First-principles data

[r2SCAN+rVV10] trigonal Zr₂(CN₂)N₂ (P3̄m1): unit cell volume = 87.36 Å³, number of atoms in the cell = 7
[r2SCAN] orthorhombic La₂MnGe₃ (lanthanum manganese germanide) (Pmm2): volume of the unit cell = 142.3 Å³, number of formula units Z = 1, volume per atom = 23.72 Å³
[r2SCAN] rhombohedral Li₂TiMoO₆ (lithium titanium molybdenum oxide) (R3): volume of the conventional unit cell (hexagonal axes, Z = 3) = 300.6 Å³
[PBEsol] monoclinic Ba₂Pd₂Si₃Ge₃ (C2): volume of the conventional unit cell = 402.9 Å³, number of formula units Z = 2
[MACE-MPA-0 (machine-learned potential)] RuSi (Pnma): unit-cell volume (8 atoms) = 110.5 Å³
[r2SCAN+D3(BJ)-ATM+SOC] Sr2RhAl (R3m): unit cell volume (hexagonal axes) = 392.0 Å³, number of atoms in the cell = 12
[r2SCAN] cubic Ba₆ZrS₈ (barium zirconium sulfide) (Fm3̄m): volume of the conventional unit cell (60 atoms) = 1992 Å³, volume per atom = 33.20 Å³
[PET-OMAD-S (machine-learned potential)] Sr3PbTe4 (P4/mmm): volume of the unit cell = 283.8 Å³, number of formula units Z = 1, volume per atom = 35.47 Å³